With rVV10, we obtain for beta-V$_{2}$O$_{5}$ a frequency of the lowest Γ-point optical mode (negative values denote imaginary frequencies) of 88.26 cm⁻¹.
Calculations on orthorhombic Li$_{2}$KSb (Pmmn) with PBEsol yield a frequency of the lowest Γ-point optical mode (negative values denote imaginary frequencies) of 75.07 cm⁻¹.
With r²SCAN, we obtain for monoclinic NbScO$_{4}$ (C2/m) (+0.8% biaxial strain in the (001) plane) a frequency of the lowest Γ-point optical mode (negative values denote imaginary frequencies) of 67.94 cm⁻¹.
With LDA, we obtain for orthorhombic SnSi$_{4}$C (Imm2) a frequency of the lowest Γ-point optical mode (negative values denote imaginary frequencies) of 90.91 cm⁻¹.